{"formula": "SrMg5Sn3", "sg": "P4/mmm, #123", "xc": "DFT-r2SCAN", "total spin moment per formula unit [μB]": 0.00}
{"formula": "Na3Hg2F8", "sg": "C2/m, #12", "xc": "DFT-r2SCAN", "total spin moment per formula unit [μB]": 1.00}
{"formula": "PdCoFe4", "sg": "P4/mmm, #123", "xc": "DFT-r2SCAN", "remark": "another spin order may be lower", "total spin moment per formula unit [μB]": 13.53}
{"formula": "manganese arsenide", "sg": "P63/mmc, #194", "xc": "DFT-PBE", "total spin moment per formula unit [μB]": 2.65}
{"formula": "Co4SiGe", "sg": "Pmc21, #26", "xc": "DFT-r2SCAN", "remark": "another spin order may be lower", "total spin moment per formula unit [μB]": 3.19}
{"formula": "Rb3La2Ta3O12", "sg": "P1", "xc": "DFT-r2SCAN", "total spin moment per formula unit [μB]": 0.00}
{"formula": "MnAl", "sg": "Pm-3m", "xc": "DFT (LDA)", "remark": "another spin order may be lower", "total spin moment per formula unit [μB]": 1.8}
{"formula": "Y8CdMn7O24", "sg": "P-1, #2", "xc": "r2SCAN+U", "total spin moment per formula unit [μB]": 27.00}
{"formula": "Cs2SnI2Br4", "sg": "I4/mmm, #139", "xc": "r2SCAN+rVV10", "total spin moment per formula unit [μB]": 0.00}
{"formula": "cesium tungstate", "sg": "C2/m, #12", "xc": "DFT-r2SCAN", "total spin moment per formula unit [μB]": 0.00}
{"formula": "ZrTiB2", "sg": "Pmn21, #31", "xc": "DFT-r2SCAN", "total spin moment per formula unit [μB]": 0.00}
{"formula": "HfNi4As4", "sg": "P4/m", "xc": "r2SCAN+rVV10", "total spin moment per formula unit [μB]": 0.00}
{"formula": "Fe2VSn", "sg": "Fm-3m, #225", "xc": "HSEsol", "remark": "in its own antiferromagnetic order", "total spin moment per formula unit [μB]": 0.00}
{"formula": "Li2SrO2", "sg": "P-3m1, #164", "xc": "r2SCAN+rVV10", "total spin moment per formula unit [μB]": 0.00}
{"formula": "Fe2Co3Ni3", "sg": "R-3m", "xc": "DFT-PBEsol", "remark": "another spin order may be lower", "total spin moment per formula unit [μB]": 12.35}
{"formula": "potassium hexafluorouranate(IV)", "sg": "P-62m, #189", "xc": "DFT-r2SCAN", "remark": "other calculations of this phase find no net moment", "total spin moment per formula unit [μB]": 2.00}
{"formula": "TiIrCoAl", "sg": "F-43m", "xc": "WC", "remark": "other calculations of this phase find no net moment", "total spin moment per formula unit [μB]": 1.00}
{"formula": "MgGaAlTe4", "sg": "I-4, #82", "xc": "r2SCAN+rVV10", "total spin moment per formula unit [μB]": 0.00}
{"formula": "B2 NiMn", "xc": "HSEsol", "total spin moment per formula unit [μB]": 5.0}
{"formula": "MnWSn", "sg": "P63/mmc", "xc": "DFT-PBE", "remark": "another spin order may be lower", "total spin moment per formula unit [μB]": 2.09}
{"formula": "H8Co3P2O12", "sg": "P21/c, #14", "xc": "TPSSh", "remark": "another spin order may be lower", "total spin moment per formula unit [μB]": 9.0}
{"formula": "CaMgTi2O6", "sg": "P42/nmc, #137", "xc": "DFT-r2SCAN", "total spin moment per formula unit [μB]": 0.00}
{"formula": "TaVC2", "sg": "R-3m, #166", "xc": "DFT-r2SCAN", "total spin moment per formula unit [μB]": 0.00}
{"formula": "VMo3Si8", "sg": "P4/mmm, #123", "xc": "DFT-r2SCAN", "total spin moment per formula unit [μB]": 0.25}
{"formula": "Hg2RhSeF5", "sg": "Cm", "xc": "r2SCAN+D4", "total spin moment per formula unit [μB]": 0.00}
{"formula": "Zr2ZnGa7", "sg": "Pmmm, #47", "xc": "DFT-PBE", "total spin moment per formula unit [μB]": 0.00}
{"formula": "SrSnNbN3", "sg": "Pnma, #62", "xc": "DFT-r2SCAN", "total spin moment per formula unit [μB]": 0.00}
{"formula": "K6NaCaSc(CN2)6", "sg": "P2/m, #10", "xc": "DFT-r2SCAN", "total spin moment per formula unit [μB]": 0.00}
{"formula": "Y4C5", "sg": "Pmc21, #26", "xc": "DFT-r2SCAN", "total spin moment per formula unit [μB]": 0.00}
{"formula": "Cu20O8(NO4)(AsO4)7", "sg": "P1", "xc": "r2SCAN+U", "total spin moment per formula unit [μB]": 0.00}
{"formula": "BaAlSiBi", "sg": "I4/mmm", "xc": "DFT-r2SCAN", "total spin moment per formula unit [μB]": 0.00}
{"formula": "Fe5O5(OH)3", "sg": "Cm, #8", "xc": "DFT-r2SCAN", "total spin moment per formula unit [μB]": 13.00}